compound & symmetry & system & functional & remark & result & observed \\
\hline
strontium metatantalate & #12 & p-type carriers & HSE06+SOC & - & S (600 K, doping 1e+18 cm⁻³) 804 uV/K; S (600 K, doping 1e+19 cm⁻³) 606 uV/K; S (600 K, doping 1e+20 cm⁻³) 409 uV/K; S (600 K, doping 1e+21 cm⁻³) 223 uV/K & - \\
NiK$_2$O$_2$(0 0 1) slab & #139 & top layer K, then O, from the bulk band edges & HSE06 & - & valence band maximum below the vacuum level 4.37 eV & - \\
AuCu$_2$Pd$_2$ & #12 & - & r2SCAN & - & 4d orbital population per Pd atom (occupied states) 9.5; band center ε_4d − E$_F$ of occupied Pd states -2.54 eV; 3d orbital population per Cu atom (occupied states) 9.8; band center ε_3d − E$_F$ of occupied Cu states -2.26 eV; 5d orbital population per Au atom (occupied states) 9.7; band center ε_5d − E$_F$ of occupied Au states -4.51 eV & - \\
InZn$_2$Ag$_8$ & #12 & - & r2SCAN & - & average volume of silver atoms by Bader partitioning 17.8 Å^3; average volume of zinc atoms by Bader partitioning 13.7 Å^3; average volume of indium atoms by Bader partitioning 18.1 Å^3 & - \\
AlPd$_9$Ta$_2$ & #123 & - & r2SCAN & - & shear modulus G 83.0 GPa; modulus of elasticity in tension 220 GPa; transverse contraction ratio 0.32; ρ 12.4 g cm⁻³; bulk modulus −V(∂P/∂V) 208 GPa; universal anisotropy 0.39 & - \\
I12RuTb7 & No. 148 & - & r2SCAN+rVV10 & - & EFG tensor eigenvalue V$_{zz}$ for Ru 12.2 ×10²¹ V/m²; EFG asymmetry parameter η at the Ru site 0.00; Ru quadrupolar coupling constant C$_Q$ (absolute value) 136 MHz; highest-frequency Ru NQR line 40.7 MHz & - \\
La5InAl5 & P-6m2 & - & r2SCAN & - & bulk elastic modulus 56 GPa & - \\
wurtzite-stannite copper zinc germanium sulfide & #31 & - & HSE06 & - & calculated bandgap 1.78 eV & band gap = 2.0 eV (orthorhombic) \\
Tb$_4$N$_2$Te$_3$ & #52 & - & r2SCAN+rVV10 & - & average volume of terbium atoms by Bader partitioning 17.5 Å^3; average volume of nitrogen atoms by Bader partitioning 17.3 Å^3; average volume of tellurium atoms by Bader partitioning 42.6 Å^3 & - \\
manganese hexafluorotitanate & #2 & (010) in-plane biaxial strain of -2% & PBEsol+DMFT & - & largest long-lived d-shell local moment in the paramagnetic state 4.891 Bohr magnetons; largest instantaneous d-shell moment m$_{inst}$ 4.902 Bohr magnetons & - \\
tetragonal BaO$_2$(001) with a tetragonal Si$_3$Ge(112) [diamond structure (110)] overlayer, coincidence cell 2 & - & - & r2SCAN+rVV10 & - & work of separation per unit area 2.24 J/m2; minimum interfacial distance 1.60 Å; interface dipole potential 1.01 eV & - \\
Li$_2$Mn$_5$P$_4$O$_{16}$ & #2 & - & r2SCAN+U & - & P–O nearest-neighbor distance 1.51 Å; Li–O nearest-neighbor distance 1.98 Å; Mn–O nearest-neighbor distance 1.98 Å & - \\
Hg2ZnS3 & Cmc21 & electrons & HSE06+SOC & - & S (300 K, doping 1e+18 cm⁻³) -227 uV/K; S (300 K, doping 1e+19 cm⁻³) -78 uV/K; S (300 K, doping 1e+20 cm⁻³) -22 uV/K & - \\
Ba2LaNbO6 & C2/m & - & r2SCAN & - & dω/dP of the highest-frequency phonon 6.4 cm-1/GPa; mode gamma of the highest-energy phonon 1.07; min. Grüneisen γ (modes ≥ 50 cm-1) 0.2; bulk modulus 129 GPa & - \\
BiCa$_2$SrN & #123 & Li atom occupying a Ca lattice site & HSE06 & - & (1−/0) defect level above the top of the valence band 0.00 eV; (1−/0) defect level below the bottom of the conduction band 0.83 eV & - \\
Y$_2$SiSe(0 0 1) slab & #141 & 8.6 Å thin film & PBEsol & - & surface formation energy 0.79 J/m2 & - \\
In$_3$Cu/a-HfO$_2$ interface & - & - & r2SCAN & a learned potential made the glass; this method failed a lab check: effective work function on HfO₂ & effective metal work function 4.062 eV & - \\
Y2Ti2O7 & C2/m & - & r2SCAN & - & stiffness coefficient c$_{46}$ 18.5 GPa & - \\
CoK$_6$F$_8$ & #166 & - & r2SCAN+U & - & energy above the convex hull 26 meV/atom; ρ 2.62 g cm⁻³ & - \\
MgBaCs$_2$I$_2$Br$_4$ & #139 & - & r2SCAN & - & calculated min. direct gap 4.566 eV & - \\
Ga$_2$CuRh & #119 & in the unit cell of CoCuGa$_2$ & r2SCAN & - & minimum optical phonon frequency ω$_{min}$ at the Γ point (imaginary modes negative) 117.4 cm⁻¹ & - \\
Al$_4$GaAu$_3$La$_2$ & #115 & - & r2SCAN & - & shear modulus G 45.0 GPa; modulus of elasticity in tension 117 GPa; transverse contraction ratio 0.30; ρ 8.41 g cm⁻³; bulk modulus −V(∂P/∂V) 98.6 GPa; universal anisotropy 0.25 & - \\
Nb$_2$MgS$_4$ & #58 & - & PBEsol & - & polycrystalline transverse sound velocity 3.605 km s⁻¹; Debye temperature Θ$_D$ from the average sound velocity 456.9 K & - \\
Ge$_2$Si & #225 & - & PBEsol & - & ρ 5.024 g cm⁻³; mean nearest-neighbour (NN) spacing 2.650 Å; unit-cell edge length a 6.120 Å; average distance from the Ge site to its 10 nearest neighbors 2.896 Å & - \\
Ga$_2$In$_3$Au$_8$ & #12 & - & r2SCAN & - & density of electronic states at ε$_F$ 0.30 per eV per atom & - \\
AlFe$_6$Ge & #123 & - & r2SCAN & - & EFG tensor eigenvalue V$_{zz}$ for Al 0.12 ×10²¹ V/m²; EFG asymmetry parameter η at the Al site 0.00; Al quadrupolar coupling constant C$_Q$ (absolute value) 0.408 MHz; highest-frequency Al NQR line 0.122 MHz; EFG tensor eigenvalue V$_{zz}$ for Ge 0.63 ×10²¹ V/m²; EFG asymmetry parameter η at the Ge site 0.00 & - \\
IrRh$_3$La$_2$P$_4$ & #115 & - & r2SCAN & - & mean imaginary part of the interband dielectric function from 800 to 2500 nm 26 & - \\
Ba2SrCaSb2O & Immm & - & r2SCAN+rVV10 & - & stiffness coefficient c$_{11}$ 80.4 GPa; stiffness coefficient c$_{12}$ 31.2 GPa; stiffness coefficient c$_{13}$ 24.2 GPa; stiffness coefficient c$_{22}$ 92.9 GPa; stiffness coefficient c$_{23}$ 19.1 GPa; stiffness coefficient c$_{33}$ 78.4 GPa & - \\
BiAu$_5$Ca$_6$ & #65 & - & r2SCAN & - & stiffness coefficient c$_{11}$ 82.9 GPa; stiffness coefficient c$_{12}$ 40.6 GPa; stiffness coefficient c$_{13}$ 34.6 GPa; stiffness coefficient c$_{22}$ 76.2 GPa; stiffness coefficient c$_{23}$ 32.1 GPa; stiffness coefficient c$_{33}$ 89.0 GPa & - \\
Pm-3m HfRu(100) on Fm-3m PrN(100) & - & - & r2SCAN+rVV10 & this method failed a lab check: work of separation & work of separation per unit area 2.20 J/m2 & - \\
Ru$_3$LaB$_2$ & #191 & - & r2SCAN & - & mean La on-site force constant 89 N/m; mean Ru on-site force constant 193 N/m; mean B on-site force constant 141 N/m & - \\
orthorhombic MgGeN$_2$(010) with a tetragonal Ti$_5$Te$_4$(110) overlayer & - & - & r2SCAN+rVV10 & - & minimum interfacial distance 1.87 Å; interface dipole potential -0.218 eV & - \\